First-principles data

AlScGaInO6 [R3] was studied in DFT-PBE, where its unit-cell volume (hexagonal axes, 30 atoms) equals 328.6 Å³.

Within DFT-PBE, Pd5BiSn [R3m] is found to have a volume of the conventional unit cell (hexagonal axes, Z = 3) of 390.5 Å³ and a volume per atom of 18.60 Å³.

InTaRu2 [Fm-3m] was studied in DFT-r2SCAN, where its cell volume equals 253.6 Å³ and its number of atoms in the cell equals 16.

InRu4Sb12 [Im-3] was studied in DFT-r2SCAN, where its unit cell volume (Z = 2) equals 820.4 Å³.

Within DFT-HSE06, silver selenide (Ag2Se) [P4/nmm] is found to have a volume of the conventional unit cell of 159.4 Å³ and a number of atoms in the cell of 6.

In2GeS [I-42d] was studied in DFT-HSE06, where its cell volume V (16 atoms) equals 445.6 Å³.

Within vdW-DF, ZnMgO2 [R3m] is found to have a cell volume V (hexagonal axes) of 153.4 Å³ and a number of formula units Z of 3.

Tl2H2I3Br [Fmm2] was studied in DFT-r2SCAN, where its conventional cell volume (Z = 4) equals 1048 Å³.

Within DFT-r2SCAN, GaPt2LaSi [P4/nmm] is found to have a unit cell volume (Z = 2) of 188.5 Å³.

Within DFT (LDA), ScCsTe2 [P63/mmc] is found to have a volume of the unit cell of 264.0 Å³, a number of atoms in the cell of 8 and a volume per atom of 33.00 Å³.

Within r2SCAN+rVV10, CuBaGeO [P4/nmm] is found to have a cell volume (8 atoms) of 172.6 Å³ and a volume per atom of 21.57 Å³.

Within SevenNet-0 (machine-learned potential), Pd8GeSi7 [Cm] (remark: doubtful: it relaxed to a cell whose proportions differ from the given one's by over 8%) is found to have a cell volume of 483.1 Å³ and a number of formula units Z of 2.

Ga3RhLa [I4mm] was studied in DFT-PBE, where its cell volume V (Z = 2) equals 203.1 Å³ and its volume per atom equals 20.31 Å³.

Within vdW-DF-C09, cubic sodium niobate is found to have a unit cell volume of 61.75 Å³ and a number of formula units Z of 1.

Within PBEsol+D3(BJ), CaLiTeI [R3m] is found to have a volume of the conventional unit cell (hexagonal axes, Z = 3) of 439.9 Å³.

Pb2Hf [Cmcm] was studied in r2SCAN+SOC, where its volume of the unit cell (Z = 4) equals 298.4 Å³ and its volume per atom equals 24.87 Å³.

SnGe3Si10 [R3m] was studied in PET-OMat-S (machine-learned potential), where its unit cell volume (hexagonal axes, Z = 3) equals 922.8 Å³.

Na3C4S [P3m1] was studied in r2SCAN+rVV10, where its cell volume (Z = 2) equals 309.9 Å³ and its volume per atom equals 19.37 Å³.

ZnMg4Te5 [R3m] was studied in DFT-PBEsol, where its cell volume V (hexagonal axes) equals 966.8 Å³, its number of formula units Z equals 3 and its volume per atom equals 32.23 Å³.

Within MACE-MPA-0 (machine-learned potential), ordered SrGa1.5Al0.5 [P-6m2] is found to have a unit-cell volume of 158.2 Å³ and a number of atoms in the cell of 6.

InGa3P3As [P3m1] was studied in HISS, where its unit cell volume (8 atoms) equals 175.0 Å³.

Ca4BN3H2 [R-3m] was studied in DFT-r2SCAN, where its volume of the unit cell (hexagonal axes) equals 471.0 Å³ and its number of atoms in the cell equals 30.

Within DFT-r2SCAN, HfLa2BaO6 [R3] is found to have a cell volume V (hexagonal axes, Z = 3) of 507.2 Å³ and a volume per atom of 16.91 Å³.

Within r2SCANh, RuCd8Cu16Si7Te8S24 [Cm] is found to have a volume of the unit cell of 2705 Å³ and a number of formula units Z of 2.